Simulation summary

PrCdSbO [P4/nmm] by r2SCAN shifted to the HSE06 gap => zero-frequency electronic refractive index 3.25, high-frequency relative permittivity 10.6, real refractive index (589 nm) 4.06, long-wavelength birefringence 0.008, 589 nm birefringence 0.364, photon energy at which the direct absorption coefficient reaches 1 μm⁻¹ 2.08 eV
C17H16ClN3O2 [P-1] by r2SCAN+rVV10 shifted to the HSE06 gap => zero-frequency electronic refractive index 1.94, high-frequency relative permittivity 3.76, real refractive index (589 nm) 2.12, long-wavelength birefringence 0.772, 589 nm birefringence 1.116, photon energy at which the direct absorption coefficient reaches 1 μm⁻¹ 2.86 eV
Ca2NiTiO6 [R-3] by r2SCAN+U shifted to the HSE06 gap => zero-frequency electronic refractive index 2.73, high-frequency relative permittivity 7.43, real refractive index (589 nm) 3.43, long-wavelength birefringence 0.035, 589 nm birefringence 0.165, photon energy at which the direct absorption coefficient reaches 1 μm⁻¹ 2.21 eV
Cs2GaVCl6 [Fm-3m] by r2SCAN+U+rVV10 shifted to the HSE06 gap => zero-frequency electronic refractive index 1.96, high-frequency relative permittivity 3.86, real refractive index (589 nm) 2.08, photon energy at which the direct absorption coefficient reaches 1 μm⁻¹ 3.29 eV, calculated absorption onset energy minus bandgap 1.25 eV, photon energy at which the direct absorption coefficient reaches 10 μm⁻¹ 3.44 eV
Ga2Te2Se [Cc] by r2SCAN+rVV10 shifted to the HSE06 gap => zero-frequency electronic refractive index 2.85, high-frequency relative permittivity 8.10, real refractive index (589 nm) 3.25, long-wavelength birefringence 0.051, 589 nm birefringence 0.143, photon energy at which the direct absorption coefficient reaches 1 μm⁻¹ 2.21 eV
La3NbO4S3 [Pna21] by r2SCAN shifted to the HSE06 gap => zero-frequency electronic refractive index 2.39, high-frequency relative permittivity 5.71, real refractive index (589 nm) 2.50, long-wavelength birefringence 0.042, 589 nm birefringence 0.057, Abbe number 17
CaPtIrO6 [P-31c] by r2SCAN shifted to the HSE06 gap => zero-frequency electronic refractive index 2.79, high-frequency relative permittivity 7.78, real refractive index (589 nm) 3.09, long-wavelength birefringence 0.456, 589 nm birefringence 1.424, photon energy at which the direct absorption coefficient reaches 1 μm⁻¹ 1.70 eV
RbSnVCl6 [P312] by r2SCAN+U+rVV10 shifted to the HSE06 gap => zero-frequency electronic refractive index 1.90, high-frequency relative permittivity 3.61, real refractive index (589 nm) 1.34, long-wavelength birefringence 0.200, 589 nm birefringence 0.656, photon energy at which the direct absorption coefficient reaches 1 μm⁻¹ 1.82 eV
Fr2NpS3 [C2/c] by r2SCAN+rVV10 shifted to the HSE06 gap => zero-frequency electronic refractive index 2.09, high-frequency relative permittivity 4.39, real refractive index (589 nm) 2.37, long-wavelength birefringence 0.262, 589 nm birefringence 0.757, photon energy at which the direct absorption coefficient reaches 1 μm⁻¹ 2.33 eV
Mg5Si2O8F2 [P21/c] by r2SCAN shifted to the HSE06 gap => zero-frequency electronic refractive index 1.58, high-frequency relative permittivity 2.49, real refractive index (589 nm) 1.59, long-wavelength birefringence 0.017, 589 nm birefringence 0.018, Abbe number 83; vs experimental value: refractive index = 1.594 (chondrodite, at 589 nm, middle principal value, synthetic), size of the birefringence = 0.03 (chondrodite)
cubic double perovskite Ba2MgWO6 by r2SCAN shifted to the HSE06 gap => zero-frequency electronic refractive index 2.09, high-frequency relative permittivity 4.35, real refractive index (589 nm) 2.14, Abbe number 27, photon energy at which the direct absorption coefficient reaches 1 μm⁻¹ 4.65 eV, calculated absorption onset energy minus bandgap 0.31 eV
MoCl3 [P-31c] by r2SCAN+U+rVV10 shifted to the HSE06 gap => zero-frequency electronic refractive index 2.05, high-frequency relative permittivity 4.22, real refractive index (589 nm) 2.13, long-wavelength birefringence 0.069, 589 nm birefringence 0.084, Abbe number 18
KSnH3 [P21/m] by r2SCAN shifted to the HSE06 gap => zero-frequency electronic refractive index 2.07, high-frequency relative permittivity 4.29, real refractive index (589 nm) 2.27, long-wavelength birefringence 0.145, 589 nm birefringence 0.278, photon energy at which the direct absorption coefficient reaches 1 μm⁻¹ 2.66 eV
PaHTeSe [R3m] by r2SCAN shifted to the HSE06 gap + SOC => zero-frequency electronic refractive index 3.20, high-frequency relative permittivity 10.2, real refractive index (589 nm) 4.51, long-wavelength birefringence 0.291, 589 nm birefringence 1.015, photon energy at which the direct absorption coefficient reaches 1 μm⁻¹ 1.77 eV
C6H3N3O2S [P21/c] by r2SCAN+rVV10 shifted to the HSE06 gap => zero-frequency electronic refractive index 2.04, high-frequency relative permittivity 4.17, real refractive index (589 nm) 2.20, long-wavelength birefringence 0.365, 589 nm birefringence 0.468, Abbe number 6.5
BNH2F2 [Cmc21] by r2SCAN+rVV10 shifted to the HSE06 gap => zero-frequency electronic refractive index 1.49, high-frequency relative permittivity 2.21, real refractive index (589 nm) 1.49, long-wavelength birefringence 0.017, 589 nm birefringence 0.017, Abbe number 130
K3Sr2UTe6 [C2/m] by r2SCAN+rVV10 shifted to the HSE06 gap => zero-frequency electronic refractive index 2.48, high-frequency relative permittivity 6.14, real refractive index (589 nm) 2.49, long-wavelength birefringence 0.121, 589 nm birefringence 0.280, photon energy at which the direct absorption coefficient reaches 1 μm⁻¹ 1.57 eV
Bi(HSeO3)(SeO3) [Cc] by r2SCAN+rVV10 shifted to the HSE06 gap => zero-frequency electronic refractive index 1.97, high-frequency relative permittivity 3.87, real refractive index (589 nm) 2.01, long-wavelength birefringence 0.120, 589 nm birefringence 0.132, Abbe number 29
RbGdMnSe3 [Cmcm] by r2SCAN+rVV10 shifted to the HSE06 gap => zero-frequency electronic refractive index 2.27, high-frequency relative permittivity 5.17, real refractive index (589 nm) 2.42, long-wavelength birefringence 0.183, 589 nm birefringence 0.257, Abbe number 11
C22H44N2O4 [P-1] by r2SCAN+rVV10 shifted to the HSE06 gap => zero-frequency electronic refractive index 1.59, high-frequency relative permittivity 2.52, real refractive index (589 nm) 1.60, long-wavelength birefringence 0.060, 589 nm birefringence 0.063, Abbe number 67
Cs6CdS4 [P63mc] by r2SCAN+rVV10 shifted to the HSE06 gap => zero-frequency electronic refractive index 1.97, high-frequency relative permittivity 3.87, real refractive index (589 nm) 2.06, long-wavelength birefringence 0.003, 589 nm birefringence 0.006, Abbe number 12
NiSc7I12 [R-3] by r2SCAN+rVV10 shifted to the HSE06 gap => zero-frequency electronic refractive index 2.77, high-frequency relative permittivity 7.67, real refractive index (589 nm) 2.08, long-wavelength birefringence 0.253, 589 nm birefringence 0.705, photon energy at which the direct absorption coefficient reaches 1 μm⁻¹ 0.97 eV
C20H28MgNa2O26 [C2/m] by r2SCAN+rVV10 shifted to the HSE06 gap => zero-frequency electronic refractive index 1.68, high-frequency relative permittivity 2.83, real refractive index (589 nm) 1.73, long-wavelength birefringence 0.334, 589 nm birefringence 0.375, Abbe number 19
SrPuN2 [P63/mmc] by r2SCAN shifted to the HSE06 gap => zero-frequency electronic refractive index 3.05, high-frequency relative permittivity 9.31, real refractive index (589 nm) 3.63, long-wavelength birefringence 0.047, 589 nm birefringence 1.567, photon energy at which the direct absorption coefficient reaches 1 μm⁻¹ 1.19 eV